Computed values

[HSE06] GaAlB2N4 [Pm], -1.5% biaxial strain in the (010) plane: cell volume per atom = 8.0 Å³ per atom
[SCAN+rVV10] hexagonal Y3PdAl5 [P-62m]: cell volume per atom = 20.3 Å³ per atom
[r²SCAN] Pd4AuGaP [P4/mmm]: cell volume per atom = 15.2 Å³ per atom
[r²SCAN] Ba2Cu3O5 [Cmmm]: cell volume per atom = 14.9 Å³ per atom
[r²SCAN] Ca0.25La0.75Ni2Ge2 [I4/mmm], random alloy: cell volume per atom = 17.1 Å³ per atom
[r²SCAN] Sc2TiInN [P4/mmm]: cell volume per atom = 16.7 Å³ per atom
[r²SCAN] zincblende SnGe: cell volume per atom = 28.8 Å³ per atom
[r²SCAN] rhombohedral LaCoCu2 [R3m]: cell volume per atom = 18.0 Å³ per atom
[HISS+SOC] tetragonal HfAlC2 [P4/mmm]: cell volume per atom = 11.3 Å³ per atom
[r²SCAN] orthorhombic Y4IrTe [Pnma]: cell volume per atom = 26.7 Å³ per atom
[HSE06] hexagonal Ru2Te [P63/mmc]: cell volume per atom = 17.2 Å³ per atom
[PBEsol] Al2CO [I-42d]: cell volume per atom = 11.2 Å³ per atom
[PBEsol] tetragonal Sr2AlNbO6 [P4/mmm], +1% uniaxial strain along [001]: cell volume per atom = 12.0 Å³ per atom
[r²SCAN] monoclinic Mg3Au6In [P21/m]: cell volume per atom = 17.9 Å³ per atom
[HSE06] hexagonal Mg2NiAl [P63/mmc], +1.5% uniaxial strain along [1-100]: cell volume per atom = 16.7 Å³ per atom
[r²SCAN+U] orthorhombic Tl2CeBr5 [Pnma]: cell volume per atom = 33.2 Å³ per atom